Simulation summary

Within r²SCAN+rVV10, PtTe(0001) grown on MgI₂(0001) is found to have a shortest distance across of 4.05 Å and an interface dipole of 0.364 eV.
Zr₃Ge(110) grown on CaZnF₄(001) was studied in r²SCAN+rVV10, where its shortest distance across equals 2.19 Å and its interface dipole equals -0.07 eV.
I4/mmm WSi2(001) on C2/m In2Si2O7(010) was studied in r²SCAN+rVV10, where its shortest distance across equals 1.72 Å and its interface dipole equals 1.20 eV.
Within r²SCAN+rVV10, Cu₆Sn₅(001) grown on ZnSiAs₂(100) is found to have a shortest distance across of 2.34 Å and an interface dipole of -0.28 eV.
AuSn(101̄1) grown on Ca₄Bi₂O(001) was studied in r²SCAN+rVV10, where its shortest distance across equals 2.80 Å.
TaN(101̄1) [P6̄m2] grown on KErTe₂(0001) was studied in r²SCAN+rVV10, where its shortest distance across equals 3.17 Å and its interface dipole equals 2.47 eV.
AlTi₄N₃(0001) grown on Bi₂TeO₆(110) was studied in r²SCAN+rVV10, where its shortest distance across equals 1.91 Å and its interface dipole equals -0.118 eV.
Fm-3m Fe3Si(110) on Pbam PbZrO3(001) was studied in r²SCAN+rVV10, where its shortest distance across equals 1.97 Å and its interface dipole equals 1.65 eV.
Within r²SCAN+rVV10, P4/mmm FePt(001) on Fm-3m CrN(100) is found to have a shortest distance across of 1.98 Å and an interface dipole of 0.85 eV.
hexagonal C(0001) grown on Bi₂Te₃(0001) was studied in r²SCAN+rVV10, where its shortest distance across equals 3.61 Å.
TiC(100) grown on Ge₂Sb₂Te₅(0001) was studied in r²SCAN+rVV10, where its shortest distance across equals 3.01 Å and its interface dipole equals 0.135 eV.
Fd-3m Ti2C(111) on P-3m1 HfS2(0001) was studied in r²SCAN+rVV10, where its shortest distance across equals 2.29 Å and its interface dipole equals -0.55 eV.
HfTe₂(0001) grown on RbLaO₂(101̄1) was studied in r²SCAN+rVV10, where its shortest distance across equals 3.35 Å and its interface dipole equals 1.59 eV.
Within r²SCAN+rVV10, TiB₂(0001) grown on Ba₄As₂O(001) is found to have a shortest distance across of 2.19 Å and an interface dipole of 3.14 eV.
TiAl₃(112) grown on Nb₂O₅(100) was studied in r²SCAN+rVV10, where its shortest distance across equals 1.84 Å and its interface dipole equals -0.73 eV.
Within r²SCAN+rVV10, P4/mmm CoPt(001) on P42/nmc Zn3P2(001) is found to have a shortest distance across of 2.28 Å and an interface dipole of 2.26 eV.
Within r²SCAN+rVV10, PdCoO₂(011̄2) grown on ScF₃(110) is found to have a shortest distance across of 1.87 Å and an interface dipole of -2.08 eV.
Within r²SCAN+rVV10, Ta₂Ni(110) grown on SiO₂(101) [P4₁2₁2] is found to have a shortest distance across of 2.12 Å and an interface dipole of -2.07 eV.
Ta(100) grown on Ca₄As₂O(001) was studied in r²SCAN+rVV10, where its shortest distance across equals 3.06 Å and its interface dipole equals 2.36 eV.
tetragonal BaTiO₃(100) grown on Ge(100) was studied in r²SCAN+rVV10, where its shortest distance across equals 1.97 Å and its interface dipole equals -0.349 eV.
Within r²SCAN+rVV10, ZrGe(001) grown on BeO(101̄0) is found to have a shortest distance across of 2.47 Å and an interface dipole of 0.62 eV.
Within r²SCAN+rVV10, Im-3m Ta(110) on P21/m HfS3(001) is found to have a shortest distance across of 2.34 Å and an interface dipole of 0.24 eV.
Within r²SCAN+rVV10, I-42d MgGeP2(001) on F-43m GaAs(100) is found to have a shortest distance across of 2.37 Å.
Within r²SCAN+rVV10, AuSn(101̄0) grown on CaZrO₃(010) is found to have a shortest distance across of 2.17 Å and an interface dipole of 2.60 eV.
ScGe(001) grown on Pr₂O₂Se(0001) was studied in r²SCAN+rVV10, where its shortest distance across equals 1.98 Å and its interface dipole equals 0.89 eV.
WB₂(0001) grown on InGaN₂(100) [wurtzite (11-20)] was studied in r²SCAN+rVV10, where its shortest distance across equals 1.99 Å and its interface dipole equals 1.14 eV.
HfTe₂(0001) grown on NaH(100) was studied in r²SCAN+rVV10, where its shortest distance across equals 3.28 Å and its interface dipole equals 0.43 eV.
Within r²SCAN+rVV10, Ima2 Ba2In2O5(100) on Pm-3m KMnF3(100) is found to have a shortest distance across of 2.01 Å.
PtCoO₂(0001) grown on rhombohedral Al₂O₃(0001) was studied in r²SCAN+rVV10, where its shortest distance across equals 2.34 Å and its interface dipole equals 2.83 eV.
Within r²SCAN+rVV10, Al(100) grown on CsF(100) is found to have a shortest distance across of 1.76 Å and an interface dipole of 2.29 eV.
P-43m Cu3NbS4(110) on F-43m GaAs(110) was studied in r²SCAN+rVV10, where its shortest distance across equals 2.30 Å.
LaNbO₄(110) grown on SiO₂(001) [P4₁2₁2] was studied in r²SCAN+rVV10, where its shortest distance across equals 1.60 Å.